We ran r²SCAN+U+rVV10 on Ba₂CoO₃I (space group Cmcm) and found that its volume of the unit cell (28 atoms) is 580.4 Å³ and its volume per atom is 20.73 Å³.

We ran r2SCAN on Ca₅Ti₂Sb₆ (space group Pbam) and found that its volume of the unit cell (Z = 2) is 788.3 Å³ and its volume per atom is 30.32 Å³.

We ran r²SCAN+SOC on ZrRhPdAl (space group I-4m2) and found that its volume of the unit cell (Z = 2) is 127.8 Å³.

When Heusler LuCu₂In is calculated with PBEsol, the volume of the unit cell (16 atoms) is 268.4 Å³.

When Mg2ScCr3Se8 (space group R-3m) is calculated with r2SCAN, the volume of the unit cell (hexagonal axes, Z = 3) is 954.7 Å³.

We ran PET-OMat-S (machine-learned potential) on AlNb (space group P4/mmm) and found that its volume of the unit cell (2 atoms) is 33.98 Å³.

We ran r2SCAN on Sr4AlGaTe8 (space group Pm) and found that its volume of the unit cell is 478.5 Å³ and its number of formula units Z is 1.

When ScNi₄Ag (space group F-43m) is calculated with PET-OMat-S (machine-learned potential), the volume of the unit cell (24 atoms) is 317.9 Å³.

We ran r²SCAN+rVV10 on Na2LiAlF6 (space group C2/c) and found that its volume of the unit cell (120 atoms) is 1380 Å³.

We ran r2SCAN on Hf₂Pd₃Au₄ (space group C2/m) and found that its volume of the unit cell (18 atoms) is 304.6 Å³.

We ran PBEsol on Ca2BiTaO6 (space group I4/m) and found that its volume of the unit cell is 282.5 Å³ and its number of formula units Z is 2.

We ran MACE-MPA-0+D3(BJ) (machine-learned potential) on InAlS₂Se (space group Cmc2₁) and found that its volume of the unit cell (Z = 4) is 456.4 Å³.